Simulation summary

| Crystal | Symmetry | System | Functional | Result |
|---|---|---|---|---|
| SrMnB$_{2}$O$_{6}$ | R$\bar{3}$ | - | r²SCAN+U | vibrational entropy (50 K) 8 J/(mol K); vibrational entropy (100 K) 33 J/(mol K); vibrational entropy (200 K) 93 J/(mol K); vibrational entropy (298 K) 148 J/(mol K); vibrational entropy (600 K) 278 J/(mol K); vibrational entropy (1000 K) 392 J/(mol K) |
| Sr$_{2}$As | I4/mmm | - | r²SCAN+rVV10 | isochoric heat capacity (50 K) 39.6 J/(mol K); isochoric heat capacity (100 K) 62.1 J/(mol K); isochoric heat capacity (200 K) 71.4 J/(mol K); isochoric heat capacity (298 K) 73.2 J/(mol K); isochoric heat capacity (600 K) 74.4 J/(mol K); isochoric heat capacity (1000 K) 74.7 J/(mol K) |
| CuPdPtCo$_{2}$Si | Pmm2 | 1:1 superlattice | PBEsol+DMFT | electronic heat capacity coefficient γ 50.220 mJ/(mol K²) |
| BaPdPt2 | R-3m | - | r2SCAN | energy above hull 0.0 meV/atom; cohesive energy 5.06 eV/atom; states at Fermi level 0.64 per eV per atom; unenhanced Sommerfeld coefficient 6.04 mJ/(mol K²); density 12.99 g/cm³; formation energy with spin-orbit coupling -0.659 eV/atom |
| PaRuP | P-6m2 | - | r2SCAN | energy above hull 11 meV/atom; cohesive energy 6.44 eV/atom; states at Fermi level 0.48 per eV per atom; unenhanced Sommerfeld coefficient 3.39 mJ/(mol K²); density 11.19 g/cm³; formation energy with spin-orbit coupling -1.111 eV/atom |
| LaY2Co4In2 | C2/m | - | PBEsol+DMFT | electronic heat capacity coefficient γ 47.268 mJ/(mol K²) |
| Sc$_{3}$AsSe$_{2}$ | C2/m | - | r2SCAN | energy above hull 4 meV/atom; cohesive energy 5.12 eV/atom; states at Fermi level 0.49 per eV per atom; unenhanced Sommerfeld coefficient 6.96 mJ/(mol K²); density 4.97 g/cm³ |
| BiIn$_{2}$Zn | R3m | - | r²SCAN+rVV10 | energy above hull 94 meV/atom; cohesive energy 2.31 eV/atom; states at Fermi level 0.38 per eV per atom; unenhanced Sommerfeld coefficient 3.56 mJ/(mol K²); density 8.05 g/cm³; formation energy with spin-orbit coupling 0.069 eV/atom |
| Fe$_{12}$U$_{2}$P$_{7}$ | P$\bar{6}$ | - | r2SCAN | energy above hull 13 meV/atom; cohesive energy 4.80 eV/atom; states at Fermi level 0.33 per eV per atom; unenhanced Sommerfeld coefficient 16.4 mJ/(mol K²); density 8.89 g/cm³; formation energy with spin-orbit coupling -0.501 eV/atom |
| Ni$_{2}$Rh$_{3}$ | C2/m | - | PBEsol+DMFT | electronic heat capacity coefficient γ 26.735 mJ/(mol K²) |
| Al$_{2}$NiY$_{2}$ | Immm | - | r2SCAN | energy above hull 103 meV/atom; cohesive energy 4.47 eV/atom; states at Fermi level 0.81 per eV per atom; unenhanced Sommerfeld coefficient 9.60 mJ/(mol K²); density 4.62 g/cm³ |
| HfTiNbN3 | I4mm | at 3 GPa | PBEsol+DMFT | electronic heat capacity coefficient γ 5.280 mJ/(mol K²) |